Computed values

Task: estimate the G0W0@r2SCAN result for calcite-type VBO3 (start: r²SCAN).
Answer: CBM spin splitting (G0W0, r²SCAN starting point) 1.33 eV and VBM spin splitting from G0W0 with an r2SCAN starting point 2.98 eV

Task: estimate the G0W0@r2SCAN result for BiFeO4 [P2/c] (start: r²SCAN).
Answer: CBM spin splitting (G0W0, r²SCAN starting point) 0.00 eV and VBM spin splitting from G0W0 with an r2SCAN starting point 0.00 eV

Task: estimate the G0W0@r2SCAN result for Ti2O3 [Pbcn] (start: r²SCAN).
Answer: CBM spin splitting (G0W0, r²SCAN starting point) 0.00 eV and VBM spin splitting from G0W0 with an r2SCAN starting point 0.00 eV